First-principles data

At the PBEsol level, BeZn2STeSe in C2 shows a lowest optical phonon frequency at Γ (imaginary shown as negative) of 59.22 cm-1, an orientationally averaged electronic relative permittivity εr,∞ of 7.279 and a long-wavelength index of refraction (isotropic average) of 2.698. According to r²SCAN, CdHg2MnS4 in Cm (remark: not the ground state) has an average volume per atom of 24.8 Å3/atom. At the r²SCAN level, Sc2ZrRh5Ge2 in P4/mbm shows an optical reflectivity R at 450 nm of 48 %, an optical reflectivity R at 550 nm of 46 %, an optical reflectivity R at 633 nm of 50 % and an optical reflectivity R at 650 nm of 51 %. According to r²SCAN, copper(III) fluoride (CuF3) in R-3c (at 300 K) has a κL,a of 12 W m-1 K-1, a phonon thermal conductivity along b of 12 W m-1 K-1 and a c-axis lattice thermal conductivity of 21 W m-1 K-1.